DFT results

- P42/mnm IrO2(101) on C2/m Nb2Se(001): r²SCAN+rVV10 interfacial work of separation 2.10 J/m², smallest cross-interface atomic separation 1.98 angstrom, junction contact potential 1.80 eV
- triclinic Nb₂Se₉(001) deposited on tetragonal Ba₃TiS₅(001): r²SCAN+rVV10 interfacial work of separation 0.888 J/m², smallest cross-interface atomic separation 2.20 angstrom, interface dipole potential step ΔV 1.89 eV